Computed values

| crystal | symmetry | method | remark | result |
|---|---|---|---|---|
| Mg<sub>3</sub>NiRh<sub>2</sub> | Cmmm, #65 | r2SCAN | - | elastic tensor component C<sub>44</sub> 80.2 GPa; elastic tensor component C<sub>55</sub> 80.9 GPa; elastic tensor component C<sub>66</sub> 44.4 GPa |
| ScMo2B2 | P4/mbm | r2SCAN | - | elastic tensor component C<sub>11</sub> 483 GPa; elastic tensor component C<sub>12</sub> 94.6 GPa; elastic tensor component C<sub>13</sub> 112 GPa; elastic tensor component C<sub>33</sub> 463 GPa; elastic tensor component C<sub>44</sub> 175 GPa; elastic tensor component C<sub>66</sub> 150 GPa |
| C<sub>6</sub>H<sub>16</sub>N<sub>6</sub>NiS<sub>2</sub> | P-1, #2 | r²SCAN+rVV10 | - | elastic tensor component C<sub>24</sub> -4.8 GPa; elastic tensor component C<sub>25</sub> 1.1 GPa; elastic tensor component C<sub>26</sub> -1.8 GPa; elastic tensor component C<sub>34</sub> 1.4 GPa; elastic tensor component C<sub>35</sub> -13.5 GPa; elastic tensor component C<sub>36</sub> -3.5 GPa |
| Ag<sub>2</sub>Zn<sub>3</sub>Zr | P4/mmm, #123 | r2SCAN | - | elastic tensor component C<sub>11</sub> 129 GPa; elastic tensor component C<sub>12</sub> 98.2 GPa; elastic tensor component C<sub>13</sub> 97.5 GPa; elastic tensor component C<sub>33</sub> 122 GPa; elastic tensor component C<sub>44</sub> 70.3 GPa; elastic tensor component C<sub>66</sub> 56.0 GPa |
| Al<sub>2</sub>BaCl<sub>8</sub> | P2/c, #13 | r²SCAN+rVV10 | - | elastic tensor component C<sub>11</sub> 12.3 GPa; elastic tensor component C<sub>12</sub> 11.2 GPa; elastic tensor component C<sub>13</sub> 9.7 GPa; elastic tensor component C<sub>22</sub> 19.7 GPa; elastic tensor component C<sub>23</sub> 9.3 GPa; elastic tensor component C<sub>33</sub> 19.0 GPa |
| GeNb<sub>2</sub> | I4/mmm, #139 | r2SCAN | - | elastic tensor component C<sub>11</sub> 205 GPa; elastic tensor component C<sub>12</sub> 182 GPa; elastic tensor component C<sub>13</sub> 129 GPa; elastic tensor component C<sub>33</sub> 338 GPa; elastic tensor component C<sub>44</sub> 51.9 GPa; elastic tensor component C<sub>66</sub> 158 GPa |
| Al<sub>2</sub>CuHf<sub>2</sub>Ni<sub>3</sub> | P3m1, #156 | r2SCAN | - | elastic tensor component C<sub>11</sub> 290 GPa; elastic tensor component C<sub>12</sub> 109 GPa; elastic tensor component C<sub>13</sub> 96.0 GPa; elastic tensor component C<sub>33</sub> 283 GPa; elastic tensor component C<sub>44</sub> 79.1 GPa; elastic tensor component C<sub>14</sub> 1.7 GPa |
| Dy<sub>3</sub>Ga<sub>2</sub>Ni<sub>6</sub> | Im-3m, #229 | r2SCAN | - | elastic tensor component C<sub>11</sub> 168 GPa; elastic tensor component C<sub>12</sub> 83.8 GPa; elastic tensor component C<sub>44</sub> 70.3 GPa |
| Cs<sub>2</sub>O<sub>12</sub>Pa<sub>3</sub>Pu | R-3m, #166 | r2SCAN | - | elastic tensor component C<sub>11</sub> 126 GPa; elastic tensor component C<sub>12</sub> 46.8 GPa; elastic tensor component C<sub>13</sub> 33.9 GPa; elastic tensor component C<sub>33</sub> 152 GPa; elastic tensor component C<sub>44</sub> 31.6 GPa; elastic tensor component C<sub>14</sub> 4.6 GPa |
| C<sub>24</sub>H<sub>28</sub>Nd<sub>2</sub>O<sub>26</sub> | P-1, #2 | r²SCAN+rVV10 | - | elastic tensor component C<sub>24</sub> 1.1 GPa; elastic tensor component C<sub>25</sub> -3.3 GPa; elastic tensor component C<sub>26</sub> -5.2 GPa; elastic tensor component C<sub>34</sub> 6.1 GPa; elastic tensor component C<sub>35</sub> -20.8 GPa; elastic tensor component C<sub>36</sub> -10.9 GPa |
| Ir<sub>2</sub>NiSc<sub>3</sub> | Cmmm, #65 | r2SCAN | - | elastic tensor component C<sub>11</sub> 259 GPa; elastic tensor component C<sub>12</sub> 101 GPa; elastic tensor component C<sub>13</sub> 109 GPa; elastic tensor component C<sub>22</sub> 252 GPa; elastic tensor component C<sub>23</sub> 106 GPa; elastic tensor component C<sub>33</sub> 257 GPa |
| Pd3Au3In | R-3m | r2SCAN | elastically unstable | elastic tensor component C<sub>11</sub> 213 GPa; elastic tensor component C<sub>12</sub> 111 GPa; elastic tensor component C<sub>13</sub> 84.2 GPa; elastic tensor component C<sub>33</sub> 251 GPa; elastic tensor component C<sub>44</sub> 28.3 GPa; elastic tensor component C<sub>14</sub> 40.6 GPa |
| YCuZnSi2 | I-4m2 | r2SCAN | - | elastic tensor component C<sub>11</sub> 191 GPa; elastic tensor component C<sub>12</sub> 47.1 GPa; elastic tensor component C<sub>13</sub> 82.3 GPa; elastic tensor component C<sub>33</sub> 183 GPa; elastic tensor component C<sub>44</sub> 55.5 GPa; elastic tensor component C<sub>66</sub> 51.6 GPa |
| Au<sub>2</sub>BiK<sub>4</sub>Sb | Amm2, #38 | r²SCAN+rVV10 | - | elastic tensor component C<sub>44</sub> 3.7 GPa; elastic tensor component C<sub>55</sub> 17.7 GPa; elastic tensor component C<sub>66</sub> 6.9 GPa |
| Al<sub>2</sub>MgPd | Cmcm, #63 | r2SCAN | - | elastic tensor component C<sub>11</sub> 137 GPa; elastic tensor component C<sub>12</sub> 66.6 GPa; elastic tensor component C<sub>13</sub> 86.0 GPa; elastic tensor component C<sub>22</sub> 152 GPa; elastic tensor component C<sub>23</sub> 65.9 GPa; elastic tensor component C<sub>33</sub> 136 GPa |
| NaEr(PO4)F | C2/m | r2SCAN | - | elastic tensor component C<sub>46</sub> -17.0 GPa |